CsCuPuCl₆ (space group C2) by r2SCAN+rVV10 → density of states at the Fermi level with spin-orbit coupling 0.70 per eV per atom
CaFeIn4 (space group Pmma) by r²SCAN → Fe–In nearest-neighbor distance 2.62 Å, Ca–Fe nearest-neighbor distance 3.16 Å
Li6BiTe2 (space group P-3m1), (01-11) surface by r2SCAN+D4 → electron work function 3.86 eV
glassy Ga₀.₄In₀.₃₁Hf₀.₂₉Ox by r2SCAN+rVV10 (remark: a learned potential made the glass) → dens. 7.04 g/cm³
CaMo₀.₇₅Mn₀.₂₅O₃ (space group Pnma), random solid solution by r2SCAN+U → mean atomic volume 11.9 Å^3/atom
Sc12Co6Zn (space group Im-3) by r²SCAN → Co quadrupolar coupling magnitude 47.1 MHz, maximum cobalt nuclear quadrupole resonance (NQR) frequency 9.56 MHz, zinc electric field gradient (V_zz) 0.00 ×10²¹ V/m²
Rb2PuBr2Cl4 (space group C2/m) by r2SCAN+rVV10 → computed smallest valence-to-conduction band separation at the same k-point 1.16 eV, computed band gap including spin-orbit coupling 1.06 eV
Sr₂Zn(OH)₆ (space group P2₁/c) by r²SCAN → bulk/shear modulus ratio 1.86, v_l 5.13 km/s, transverse speed of sound 2.87 km/s, mean sound speed 3.19 km/s, Debye temperature 449 K, κ_L,min 1.3 W m-1 K-1
BaCaPtAl (space group R3m) by r2SCAN+rVV10 → barium electric field gradient (V_zz) -10.5 ×10²¹ V/m², EFG asymmetry parameter η at the Ba site 0.00, Ba quadrupolar coupling magnitude 60.1 MHz, maximum barium nuclear quadrupole resonance (NQR) frequency 30.1 MHz, EFG asymmetry parameter η at the Ca site 0.00
Ca4PdZn (space group P4/mmm) by r²SCAN → K_0 29 GPa
CeTi2O6 (space group C2/c) by r2SCAN shifted to the HSE06 gap → static index of refraction (electronic only) 2.38, ion-clamped dielectric constant 5.67, n(589 nm) 2.52, birefringence Δn at long wavelengths 0.168, Δn at 589 nm 0.187, constringence 11
Ca2IrSb2 (space group C2/m) by r2SCAN+rVV10 → absorptive part of the interband relative permittivity at 3 eV 9.3, absorptive part of the interband relative permittivity at 5 eV 8.1
Mg3B2Te6 (space group R-3c) by r²SCAN → formation energy from the elements -0.24 eV/atom
Fr₂NpCl₆ (space group P3̄m1) by r2SCAN+rVV10 → E above hull 0.0 meV per atom, mass per unit volume 5.06 g/cm³, E_form (SOC) -2.370 eV/atom
Sn₆Se₅S (space group C2/m) by r2SCAN+rVV10 → partial DOS of Sn 5s states at E_F per eV and Sn atom 0.001, partial DOS of Sn 5p states at E_F per eV and Sn atom 0.002, partial DOS of Se 4p states at E_F per eV and Se atom 0.001, partial DOS of S 3p states at E_F per eV and S atom 0.001
RuAu₂Zn₅ (space group I4/mmm) by r²SCAN → ruthenium electric field gradient (V_zz) -1.47 ×10²¹ V/m², EFG asymmetry parameter η at the Ru site 0.00, Ru quadrupolar coupling magnitude 16.3 MHz, maximum ruthenium nuclear quadrupole resonance (NQR) frequency 4.90 MHz
F4̄3m zinc sulfide (110) deposited on F4̄3m cadmium selenide (110) by r2SCAN+rVV10 with HSE06 band edges → valence band step from CdSe to ZnS -0.54 eV, conduction band step from CdSe to ZnS 1.48 eV
Tl₃PaTe₄ (space group Cmmm) by r2SCAN+rVV10 → mean atomic volume 36.0 Å^3/atom
IrNi₃CuAl₅ (space group P4mm) by r²SCAN → unit-cell parameter a 2.913 Å, lattice parameter c 14.53 Å, mass per unit volume 7.633 g/cm³, mean NN distance 2.505 Å, shortest interatomic distance 2.471 Å
Hf₂Fe₃Zn (space group P6₃/mmc) by r²SCAN → maximum spin moment within an atomic sphere 2.37 μB, min E(other magnetic orders) − min E(altermagnetic orders) -284 meV per magnetic atom
TaAs (space group I4₁md), under +3% shear between [001] and [110] by MACE-MPA-0 (machine-learned potential) → min. optical phonon freq. at Γ (imag. as negative) 110.9 cm^-1
Sc₂S₃ (space group R3̄c) by r²SCAN → min. optical phonon freq. at Γ (imag. as negative) 122.0 cm^-1, mean κ_lat (T = 300 K) 6.945 W m-1 K-1, lattice thermal conductivity κ_⊥ (normal to c) at room temperature 6.186 W m-1 K-1, κ_L,c(300 K) 8.463 W m-1 K-1, direction-averaged lattice contribution to the thermal conductivity at room temperature with every element isotopically pure 6.968 W m-1 K-1
Ag (space group R3̄m) by r²SCAN → density of states within about 0.2 eV of the Fermi energy 0.262 states/eV per atom, Fermi-surface average of v_F 14.17 10⁵ m/s
CoPdNi₄ (space group Cmmm), +2.25% biaxial strain in (001), no Poisson relaxation by GGA-PBEsol → min. optical phonon freq. at Γ (imag. as negative) 136.8 cm^-1